Simulation summary

At the PBEsol level, anti-CdCl2-type Cs2O (-3.6% biaxial (0001) strain at constant perpendicular cell length) (remark: doubtful) shows a strain energy of 10.05 meV per atom.
According to SevenNet-l3i5+D3(BJ) (machine-learned potential), In1 P1 (ε_[111] = +1.2%, uniaxial) has a strain energy of 1.209 meV per atom and an applied uniaxial stress (σ > 0 for tension) of 1.261 GPa.
According to GFN1-xTB (tight binding), Ga1 P1 (under biaxial strain of -1% in the (001) plane) has a strain energy of 1.524 meV per atom and a mean in-plane stress (negative in compression) of -1.105 GPa.
At the PBEsol level, Ca1 O6 Ru2 Sr1 [Amm2, No. 38] (ε_[001] = -0.8%, uniaxial) shows a strain energy of 0.425 meV per atom and an applied uniaxial stress (σ > 0 for tension) of -1.281 GPa.
According to r2SCAN, F2 Hg1 [Fm-3m, No. 225] (ε_[111] = -1.6%, uniaxial) has a strain energy of 0.410 meV per atom and an applied uniaxial stress (σ > 0 for tension) of -0.568 GPa.
According to r2SCAN, alpha-Mg3Sb2 (ε_[11-20] = -1%, uniaxial) has a strain energy of 0.450 meV per atom and an applied uniaxial stress (σ > 0 for tension) of -0.559 GPa.
According to PET-OMAD-S (machine-learned potential), ordered In0.5Al0.5N [R3m, No. 160] (+1.6% biaxial (0001) strain at constant perpendicular cell length) has a strain energy of 7.339 meV per atom and a mean in-plane stress (negative in compression) of 5.499 GPa.
According to LDA, MgGeN2 [P3m1] (+1.6% biaxial strain in the (0001) plane) has a strain energy of 5.742 meV per atom and a mean in-plane stress (negative in compression) of 4.668 GPa.
According to SevenNet-0 (machine-learned potential), ordered ZnS0.5Se0.5 [P3m1, No. 156] (under biaxial strain of +0.8% in the (0001) plane) has a strain energy of 1.031 meV per atom and a mean in-plane stress (negative in compression) of 0.932 GPa.
At the r2SCAN level, a freestanding sheet of ordered MoTe1.5S0.5 (+2.4% in-plane biaxial strain) shows a strain energy of 14.23 meV per atom and an average in-plane stress σ2D (+ tensile, − compressive) of 2.635 N/m.
At the LAK level, Ga1 Sb1 (under uniaxial strain of -3% in the [001] direction, other dimensions fixed) shows a strain energy of 8.038 meV per atom and an applied uniaxial stress (σ > 0 for tension) of -2.793 GPa.
At the PBEsol level, Br1 O3 Rb1 [R3m, No. 160] (under biaxial strain of +0.5% in the (0001) plane) shows a strain energy of 0.028 meV per atom and a mean in-plane stress (negative in compression) of 0.226 GPa.
According to PET-MAD-S 1.6 (machine-learned potential), rock-salt LaS [Fm-3m] (+3% biaxial strain in the (001) plane, other dimensions held) has a strain energy of 29.16 meV per atom and a mean in-plane stress (negative in compression) of 5.495 GPa.
At the PBEsol level, dolomite CaMgC2O6 (under biaxial strain of -3% in the (0001) plane) shows a strain energy of 13.42 meV per atom and a mean in-plane stress (negative in compression) of -6.580 GPa.
At the r2SCAN level, Ag (under biaxial strain of -2% in the (001) plane) (remark: doubtful) shows a strain energy of 2.478 meV per atom.
At the rSCAN level, Al1 Sb1 (ε_[110] = -1.5%, uniaxial) shows a strain energy of 1.831 meV per atom and an applied uniaxial stress (σ > 0 for tension) of -1.322 GPa.